DFT results

| Compound | Functional | Remark | Valence band step from Ga0.375Al0.625N to Ga0.5625Al0.4375N [eV] |
|---|---|---|---|
| Ga0.5625Al0.4375N/Ga0.375Al0.625N interface (substrate: AlN(10−10)) | HSE06 + spin-orbit coupling | this method failed a lab check: barrier for holes | 0.145 |